Simulation summary

compound	symmetry	functional	Cu c-axis RMS displacement at 298 K [Å]	√⟨u_⊥c²⟩ of Cu at 298 K [Å]	Cr c-axis RMS displacement at 298 K [Å]	√⟨u_⊥c²⟩ of Cr at 298 K [Å]	Ge c-axis RMS displacement at 298 K [Å]	√⟨u_⊥c²⟩ of Ge at 298 K [Å]
Cu2Cr3GeS8	R-3m	r2SCAN	0.089	0.094	0.074	0.077	0.077	0.088